HSE06 hybrid DFT predicts that Mg30NiCoO32 (P4/mmm) has a high-frequency dielectric constant of 3.07, an index of refraction (n) of 1.75, an optical anisotropy Δn of 0.001, a normal-incidence reflectivity from ε_∞ of 0.075 and an electronic polarisability of 58.0 Å³ per formula unit.
HSE06 hybrid DFT gives TlSbS2 (C2/c) a computed E_g (direct) of 1.82 eV and a bandgap calculated with spin–orbit coupling (SOC) of 1.41 eV. In the lab, TlSbS2 (P-1) shows a smallest direct gap of 1.69 eV (300 K, reflectivity) and a band gap of 1.56 eV (300 K, indirect, reflectivity).
r2SCAN with HSE06 band edges predicts that Mg on the Nd site in Na5Nd4Si4O16F (I-4) (growth conditions giving the lowest defect formation energy) (remark: further charges may be stable) has a defect formation energy with E_F halfway between the VBM and CBM of 0.58 eV.
r2SCAN meta-GGA predicts that LiY2Ti2O5S2 (Immm) has a slope of ω(P) for the highest-energy phonon of 7.2 cm-1/GPa, a Grueneisen coefficient of the highest-lying vibrational mode of 1.69, a minimum phonon Gruneisen parameter with a low-frequency cutoff of 50 cm-1 of -4.8 and a B of 136 GPa.
r2SCAN+rVV10 predicts that Sc8Co2Ru (C2/m) has a theoretical density of 4.55 g cm⁻³, a decomposition energy ΔE_d (compound minus competing phases) of 42 meV atom⁻¹, an atomisation energy per atom of 4.78 eV per atom and a DOS at the Fermi level of 1.04 per eV per atom.
r2SCAN+rVV10 with HSE06 band edges predicts that the rhombohedral CaPtF6(12-32)/monoclinic MgGeO3(110) interface has a valence band offset (CaPtF6 relative to MgGeO3) of -2.04 eV and a conduction band offset (CaPtF6 relative to MgGeO3) of -1.98 eV.
r2SCAN meta-GGA predicts that MoBC (Cmcm) has a cell volume per atom of 8.9 Å^3/atom.
DFT (PBEsol) predicts that Y2NO (R-3m) has a ΔH_f of -2.51 eV per atom.
r2SCAN+U predicts that BiNiRhO6 (P4_2nm) has a modulus of rigidity (G) of 73.4 GPa, an elastic modulus (E) of 193 GPa, a negative ratio of transverse to axial strain of 0.32, a theoretical density of 7.51 g cm⁻³, a K of 170 GPa and an A^U of 2.5.
r2SCAN meta-GGA gives GaCmO3 (Pnma) an electric field gradient (EFG) V_zz at gallium nuclei of 0.85 ×10²¹ V/m², a Ga-site field-gradient asymmetry parameter of 0.89, a magnitude of C_Q(Ga) of 3.52 MHz and a highest nuclear quadrupole resonance frequency of gallium of 1.98 MHz.
r2SCAN meta-GGA gives MgIn2Sn (P4mm) an interband ε_2 at 0.5 eV of 124, an interband ε_2 at 0.75 eV of 110, an interband ε_2 at 1 eV of 78, an interband ε_2 at 1.25 eV of 52, an interband ε_2 at 1.5 eV of 41 and an interband ε_2 at 2 eV of 20.
r2SCAN meta-GGA gives Lu3GaSe2 (Immm) an ε′(633 nm) of 2.8 and an imaginary permittivity ε″ at 633 nm of 11.